Simulation summary

At the r2SCAN+rVV10 level, Ba₃MgNb₂O₉ [P-3m1, no. 164] shows a ΔEf of -3.29 eV per atom.
At the r2SCAN+rVV10 level, TlZn₂NpBr₈ [R-3, no. 148] shows a ΔEf of -1.25 eV per atom.
According to r²SCAN, ScCuGe [Pnma, no. 62] has a ΔEf of -0.69 eV per atom.
According to rev-vdW-DF2, SnTaMoS₆ [P3m1, no. 156] has a ΔEf of -0.75 eV per atom.
According to r2SCAN0, normal spinel MgAl₂O₄ has a ΔEf of -3.32 eV per atom. As measured, it has a formation enthalpy of -2315 kJ/mol, or -3.428 eV/atom (cubic).
At the r2SCAN+rVV10 level, Pu₂Br₃F₂ [C2/m, no. 12] shows a ΔEf of -2.75 eV per atom.
At the HSE06 level, ordered Sc₂S₀.₅Te₂.₅ [C2/m, no. 12] shows a ΔEf of -1.47 eV per atom.
At the r²SCAN level, Ti3Fe [Immm] shows a ΔEf of -0.08 eV per atom.
According to r2SCAN+U, PbFe₂O₄ [Ama2, no. 40] has a ΔEf of -1.55 eV per atom.
According to PBEsol, Tl₂Hg₃S₄ [C2/c, no. 15] has a ΔEf of -0.23 eV per atom.
At the PBEsol level, Sr2Ag3 [Immm] shows a ΔEf of -0.26 eV per atom.
According to r²SCAN, WPd₁₄Cu [P4/mmm, no. 123] has a ΔEf of -0.06 eV per atom.
At the r²SCAN level, TaMnFe [Imma, no. 74] shows a ΔEf of -0.09 eV per atom.
According to r2SCAN+rVV10, SrLuAuSe₃ [P2₁/m, no. 11] has a ΔEf of -1.65 eV per atom.
According to r2SCAN+rVV10, Hf₄S₇Cl [P3m1, no. 156] has a ΔEf of -1.81 eV per atom.
According to r²SCAN, Ca2Rh5InP2 [P4/mbm] has a ΔEf of -0.88 eV per atom.
According to r²SCAN, CaNiPdP₂ [I-4m2, no. 119] has a ΔEf of -0.88 eV per atom.
According to r²SCAN, Ca2Pd2GaAl [Ibam] has a ΔEf of -0.70 eV per atom.
According to r²SCAN, ordered CaSe₀.₂₅Te₀.₇₅ [Cmmm, no. 65] has a ΔEf of -2.00 eV per atom.
At the r²SCAN level, BaPdPbSn₂ [I4mm, no. 107] shows a ΔEf of -0.63 eV per atom.
According to r2SCAN+U, K₄NaNp₃O₁₂ [I4/mmm, no. 139] has a ΔEf of -2.65 eV per atom.
According to r²SCAN, Sc8RhAu2 [C2/m] has a ΔEf of -0.58 eV per atom.
At the r²SCAN level, Sr₂Pd₃ [Cmce, no. 64] shows a ΔEf of -0.65 eV per atom.
At the r²SCAN level, Y3FeCo8 [R-3m] shows a ΔEf of -0.09 eV per atom.